When YCu3Al2 (space group Cmmm) is calculated with PET-MAD-S 1.6 (machine-learned potential), the unit-cell volume (12 atoms) is 188.0 Å³.
We ran r²SCAN+D3(BJ) on Ru₃WO₈ (space group No. 71) and found that its unit-cell volume is 255.9 Å³ and its number of formula units Z is 2.
We ran DFT (PBEsol) on Mg₃LuSc₂ (space group No. 164) and found that its unit-cell volume (6 atoms) is 140.3 Å³.
When WReSSe3 (space group Pmn21) is calculated with DFT (LDA), the unit-cell volume (12 atoms) is 224.8 Å³.
We ran DFT (PBE) on HfZr₃Au₆In₆ (space group No. 121) and found that its unit-cell volume is 655.1 Å³ and its number of atoms in the cell is 32.
When Ge₄Te₃Se (space group No. 13) is calculated with r²SCAN+rVV10, the unit-cell volume (16 atoms) is 413.9 Å³.
When In₃Sc₅N₈ (space group No. 156) is calculated with DFT (r2SCAN), the unit-cell volume is 223.8 Å³ and the number of formula units Z is 1.
When rocksalt mercuric selenide is calculated with DFT (r2SCAN), the unit-cell volume (8 atoms) is 188.9 Å³.
When barium orthoplumbate (space group No. 55) is calculated with MACE-MPA-0 (machine-learned potential), the unit-cell volume (Z = 2) is 259.6 Å³.
We ran DFT (r2SCAN) on Fe(SeO4)F (space group C2/c) and found that its unit-cell volume (28 atoms) is 359.2 Å³.
When Sc₂Ag₄In₃ (space group No. 164) is calculated with DFT (r2SCAN), the unit-cell volume (Z = 1) is 178.8 Å³ and the volume per atom is 19.87 Å³.
When InAl₃As₄ (space group No. 215) is calculated with DFT (r2SCAN), the unit-cell volume is 192.7 Å³ and the number of atoms in the cell is 8.
We ran DFT (r2SCAN) on Ti₇VRu₁₆Ge₈ (space group No. 225) and found that its unit-cell volume (Z = 4) is 1756 Å³.
When RaZn₂As₂ (space group No. 139) is calculated with DFT (r2SCAN), the unit-cell volume is 239.7 Å³ and the number of atoms in the cell is 10.
When zincblende SiGe (space group No. 216) is calculated with PET-MAD-S 1.6 (machine-learned potential), the unit-cell volume is 171.3 Å³ and the number of formula units Z is 4.
When CuAg₄Zn₅ (space group No. 123) is calculated with DFT (r2SCAN), the unit-cell volume (10 atoms) is 148.9 Å³ and the volume per atom is 14.89 Å³.
We ran DFT (LDA) on Hg₂SeTe (space group No. 166) and found that its unit-cell volume (hexagonal axes) is 284.4 Å³ and its number of formula units Z is 3.
When YPt₂Pd (space group No. 123) is calculated with DFT (LDA), the unit-cell volume (4 atoms) is 65.21 Å³.
When NaLiMg₄In₂Se₈ (space group No. 6) is calculated with DFT (r2SCAN), the unit-cell volume is 435.2 Å³, the number of formula units Z is 1 and the volume per atom is 27.20 Å³.
We ran PET-OMAD-S (machine-learned potential) on Nb₁₀SnPb (space group No. 12) and found that its unit-cell volume (Z = 2) is 436.9 Å³.
When ReTiB2 (space group Amm2) is calculated with hybrid DFT (HSE06), the unit-cell volume is 78.59 Å³ and the number of formula units Z is 2.
We ran PBE+D3(BJ) on CuScCl₂Br₂ (space group No. 8) and found that its unit-cell volume (12 atoms) is 294.8 Å³.
We ran DFT (PBEsol) on Cd₂ZrHfO₆ (space group No. 123) and found that its unit-cell volume (10 atoms) is 135.2 Å³.
When Mn₃Co₂Te₆ (space group No. 148) is calculated with hybrid DFT (HSE06) (remark: doubtful), the unit-cell volume (hexagonal axes) is 774.5 Å³ and the number of atoms in the cell is 33.